Computed values

1. HfNF (P2_1/c): r2SCAN shifted to the HSE06 gap refractive index along a* (λ = 589 nm) 2.00, real part of the refractive index for E ∥ c at 589 nm 2.43, n (E ∥ b, λ = 589 nm) 2.47